DFT results

- Cs2K2Ti3F12 in C2/m: r2SCAN+U unit cell volume (Z = 2) 602.3 Å³
- Li3B2Cl9 in P-1: r2SCAN+rVV10 unit cell volume 601.2 Å³, number of formula units Z 2
- Ba2Cd2Se3SO16 in P1: MACE-MPA-0 (machine-learned potential) unit cell volume 364.3 Å³, number of formula units Z 1
- Be2CdZnSe2S2 in C2: r²SCAN unit cell volume 313.2 Å³, number of formula units Z 2, volume per atom 19.58 Å³